DFT results

Q: What does DFT-r2SCAN give for BaAsTeO6 (space group P312)?
A: The visible light transmittance of a 10 nm film is 96 %, the bandwidth of hyperbolic dispersion is 0.34 eV and the avg. Im ε_inter for λ from 800 to 2500 nm is 0.00.

Task: estimate the DFT-r2SCAN result for Mg2Sc (space group P6/mmm).
Answer: visible light transmittance of a 10 nm film 38 %, bandwidth of hyperbolic dispersion 0.00 eV and avg. Im ε_inter for λ from 800 to 2500 nm 37

Task: estimate the DFT-r2SCAN result for Ti2ScN3 (space group Immm).
Answer: visible light transmittance of a 10 nm film 81 %, bandwidth of hyperbolic dispersion 0.00 eV and avg. Im ε_inter for λ from 800 to 2500 nm 14

Q: What does DFT-r2SCAN give for NiCu (space group P4/nmm)?
A: The visible light transmittance of a 10 nm film is 25 %, the bandwidth of hyperbolic dispersion is 0.00 eV and the avg. Im ε_inter for λ from 800 to 2500 nm is 38.

Task: estimate the DFT-r2SCAN result for SnPdK (space group C2/m).
Answer: visible light transmittance of a 10 nm film 40 %, bandwidth of hyperbolic dispersion 0.17 eV and avg. Im ε_inter for λ from 800 to 2500 nm 16

Task: estimate the DFT-r2SCAN result for ZnAgCu (space group P4/nmm).
Answer: visible light transmittance of a 10 nm film 54 %, bandwidth of hyperbolic dispersion 0.00 eV and avg. Im ε_inter for λ from 800 to 2500 nm 20

Task: estimate the DFT-r2SCAN result for Nb3Sr4O10 (space group I4/mmm).
Answer: visible light transmittance of a 10 nm film 94 %, bandwidth of hyperbolic dispersion 0.18 eV and avg. Im ε_inter for λ from 800 to 2500 nm 9.3

Task: estimate the DFT-r2SCAN result for NbTi4N5 (space group C2/m).
Answer: visible light transmittance of a 10 nm film 60 %, bandwidth of hyperbolic dispersion 0.00 eV and avg. Im ε_inter for λ from 800 to 2500 nm 26

Q: What does DFT-r2SCAN give for RbNa6Hg4 (space group P-6m2)?
A: The visible light transmittance of a 10 nm film is 55 %, the bandwidth of hyperbolic dispersion is 0.00 eV and the avg. Im ε_inter for λ from 800 to 2500 nm is 39.

Task: estimate the DFT-r2SCAN result for Sr5CaAg2 (space group Immm).
Answer: visible light transmittance of a 10 nm film 56 %, bandwidth of hyperbolic dispersion 0.00 eV and avg. Im ε_inter for λ from 800 to 2500 nm 30

Q: What does r2SCAN+rVV10 give for K2TeCl5 (space group Cmcm)?
A: The visible light transmittance of a 10 nm film is 98 %, the bandwidth of hyperbolic dispersion is 2.16 eV and the avg. Im ε_inter for λ from 800 to 2500 nm is 0.00.

Q: What does r2SCAN+rVV10 give for PtPd2Te6 (space group C2/m)?
A: The visible light transmittance of a 10 nm film is 22 %, the bandwidth of hyperbolic dispersion is 0.00 eV and the avg. Im ε_inter for λ from 800 to 2500 nm is 23.